Calculated properties

1. trigonal Cu2Al3 (space group P-3m1), uniaxially strained by +1% along [11-20]: EAM (force field) frequency of the lowest Γ-point optical mode (negative values denote imaginary frequencies) 177.2 cm⁻¹
2. tetragonal MgFeGa (space group I4mm): r2SCAN (remark: not the ground state; doubtful) frequency of the lowest Γ-point optical mode (negative values denote imaginary frequencies) 149.2 cm⁻¹
3. Sn(101) on top of Mo3Ga(111): r²SCAN+rVV10 W_sep 3.26 J/m^2, smallest cross-interface atomic separation 2.75 Å, work function difference (Sn minus Mo3Ga) 0.108 eV
4. triclinic Zr3Te8O22 (space group P-1): HSE06 theoretical bandgap 2.86 eV
5. cubic Rb3HPo (space group Pm-3m): r²SCAN shifted to the HSE06 gap + SOC n∞ 2.06, ε∞ 4.24, refractive index n (λ = 589 nm) 2.29, direct absorption edge (α = 1 μm⁻¹) 2.34 eV, theoretical onset–gap separation (E_onset − E_gap) 0.03 eV, direct absorption edge (α = 10 μm⁻¹) 2.98 eV
6. Li2Cu5Zn5 (space group P3m1): r²SCAN, for the best-conducting or the mean polarisation (remark: above a zero of ε1 at 2.92 eV that is too damped to count) lowest plasmon resonance energy (max-conductivity or avg. polarization) 12.89 eV
7. orthorhombic Cs2AgVS4 (space group Fddd), (011) slab: r²SCAN+rVV10 surface ionization potential (IP) 4.38 eV
8. SrCaBr2 (space group R-3m), -1.5% uniaxial strain along [1-100]: r2SCAN frequency of the lowest Γ-point optical mode (negative values denote imaginary frequencies) 39.44 cm⁻¹
9. Ag6AlF8 (space group P-3m1): r2SCAN Ag 4d PDOS at EF (states/eV/Ag atom) 0.020, Al 3p PDOS at EF (states/eV/Al atom) 0.017, F 2p PDOS at EF (states/eV/F atom) 0.032
10. cubic BaCa3Pd (space group Pm-3m): r2SCAN (remark: without LO-TO splitting) highest Γ-point phonon frequency 187 cm⁻¹
11. MgV4O10 (space group P-1), at 300 K: r²SCAN+U 50% thermal conductivity accumulation frequency at 100 nm grain size 93 cm⁻¹, 90% thermal conductivity accumulation frequency at 100 nm grain size 240 cm⁻¹
12. trigonal CaMgTeSO8 (space group P3m1): r2SCAN theoretical bandgap 3.45 eV
13. monoclinic K2H2Se (space group C2/c), using the K2H2Te cell parameters: HSE06 theoretical minimum vertical band gap 3.752 eV
14. monoclinic In2Te3 (diindium tritelluride) (space group C2/m), free-standing 2D crystal, layer number N = 1: MACE-MPA-0+D3(BJ) (machine-learned potential) cleavage energy Ecl 0.37 J/m^2
15. stannite Cu2CdGeSe4 (space group I-42m): r2SCAN lattice contribution to the thermal conductivity along a at room temperature (Boltzmann transport, r2SCAN functional) 4.31 W/m-K, BTE-calculated b-direction phonon thermal conductivity κph at room temperature in r2SCAN 4.31 W/m-K, lattice contribution to the c-axis thermal conductivity at room temperature from Boltzmann transport theory at the r2SCAN level 3.85 W/m-K, phonon mean free path at 50% cumulative lattice thermal conductivity at room temperature (BTE, r2SCAN) 129.9 nm, κL (avg., isotopically pure, 300 K, r2SCAN-BTE) 4.19 W/m-K, four-phonon scattering rate of heat-carrying phonons normalized to their total rate at room temperature (Boltzmann equation, r2SCAN functional) 17.9 %
16. cubic ScZrRuIr (space group F-43m), (110) slab, 6.8-Å-thick slab: optB88-vdW (remark: doubtful: it includes the strain energy of another functional's geometry) surface energy σ 2.19 J/m^2